DFT results

[DFT-r2SCAN] CdMg₄S₃Te₂ (space group Imm2): unit cell volume (20 atoms) = 539.9 Å³